Calculated properties

## monoclinic Cd3HgZnSTe4 (space group Cm)
Stillinger-Weber (force field) results
unit cell volume (20 atoms): 614.3 Å³
volume per atom: 30.71 Å³

## tetragonal AlPO4 (space group I-4)
PBE+D3(BJ)-ATM results
unit cell volume (Z = 2): 181.6 Å³
volume per atom: 15.13 Å³

## rhombohedral Hf3CrCo8 (space group R3m)
DFT (r2SCAN) results
unit cell volume (hexagonal axes, Z = 3): 478.4 Å³
volume per atom: 13.29 Å³

## rhombohedral ZrTi4N5 (space group R-3m)
GFN1-xTB (tight binding) results
unit cell volume (hexagonal axes, 30 atoms): 280.1 Å³
volume per atom: 9.338 Å³

## monoclinic Mg2Ti5N8 (space group C2/m)
DFT (r2SCAN) results
unit cell volume: 303.6 Å³
number of atoms in the cell: 30
volume per atom: 10.12 Å³

## In2B3P4Sb (space group Cm)
DFT (r2SCAN) results
unit cell volume: 352.3 Å³
number of formula units Z: 2

## K2HgSnSe4 (space group I-42m)
DFT (PBEsol) results
unit cell volume: 445.8 Å³
number of atoms in the cell: 16

## 1H-CaAlSi (space group P-6m2)
rev-vdW-DF2 results
unit cell volume: 65.73 Å³
number of atoms in the cell: 3

## monoclinic RbAg3Te2 (space group C2/m)
rev-vdW-DF2 results
unit cell volume (Z = 2): 427.6 Å³

## cubic AgCo2Sn (space group F-43m)
MACE-MPA-0 (machine-learned potential) results
unit cell volume: 242.0 Å³
number of atoms in the cell: 16

## orthorhombic LaBiSc2O6 (space group Pmn21)
DFT (r2SCAN) results
unit cell volume (Z = 2): 265.9 Å³

## CdNi2Ga (space group P4/mmm)
WC results
unit cell volume (Z = 1): 52.98 Å³
volume per atom: 13.24 Å³